DFT results

At the r²SCAN+rVV10 shifted to the HSE06 gap level, Cl4 Gd1 H2 Tm1 [No. 187] (remark: 4f levels left out) shows an energy at which direct absorption first reaches 1 per micrometre of 5.61 eV, a calculated blueshift of the absorption onset from the bandgap of 0.31 eV, an energy at which direct absorption first reaches 10 per micrometre of 6.15 eV, an α_direct at λ = 589 nm of 0.00 per μm and a theoretical maximum power conversion efficiency of a 0.5 μm thick solar cell from direct absorption of 0.0 %.

At the perturbation theory (r²SCAN) level, P1 Rb1 Se3 [No. 152] shows a clamped-ion permittivity ε_∞ used for AMSET transport calculations of 5.1.

At the r²SCAN+rVV10 level, Xe [No. 225] (at 4 GPa) shows an atomic volume of 42 Å3/atom.

According to r²SCAN+D3(BJ), Ge1 Hf2 O8 Sn1 [No. 21] has a hole effective mass m_h* harmonically averaged over directions of 2.467 mₑ, a maximum phonon frequency at Γ (simulation cell) of 843.5 cm-1 and a formation energy referenced to the I-4m2 phases of HfSnO4 and HfGeO4 of 5.836 meV atom⁻¹.